DFT results

hafnium zirconate (Pc), Y_{Hf}-Y_{Hf} pair, ordered arrangement of the alloy atoms by HSE06 hybrid DFT (remark: the host may rearrange around Y_Hf–Y_Hf(+1); the host may rearrange around Y_Hf(+1)) → complex binding energy ((Y_{Hf}–Y_{Hf})^+ formed from Y_{Hf}^0 + Y_{Hf}^+, positive means attraction) 0.22 eV
3C-gallium(III) phosphide, S_{P}-V_{Ga} pair by HSE06 hybrid DFT (remark: v_Ga can rearrange into a lower defect) → complex binding energy ((S_{P}–V_{Ga})^0 formed from S_{P}^+ + V_{Ga}^-, positive means attraction) 1.21 eV, complex binding energy ((S_{P}–V_{Ga})^- formed from S_{P}^+ + V_{Ga}^2-, positive means attraction) 1.43 eV, complex binding energy ((S_{P}–V_{Ga})^2- formed from S_{P}^+ + V_{Ga}^3-, positive means attraction) 1.73 eV
quartz (silicon dioxide) (P3221), As_{Si}-V_{Si} pair by PBE0 (remark: As_Si–v_Si(-1) has rearranged away from the named sites; the host may rearrange around As_Si–v_Si(-1); the host may rearrange around v_Si(-2)) → complex binding energy ((As_{Si}–V_{Si})^- formed from As_{Si}^+ + V_{Si}^2-, positive means attraction) 3.67 eV
c-indium sesquioxide, Sn_{In}-F_{i} pair by PBE0 (remark: F_i can rearrange into a lower defect) → complex binding energy ((Sn_{In}–F_{i})^0 formed from Sn_{In}^+ + F_{i}^-, positive means attraction) 0.45 eV